Simulation summary

Task: estimate the r2SCAN+U result for orthorhombic K5V3F14 (Cccm).
Answer: effective mass of electrons 50.00 m₀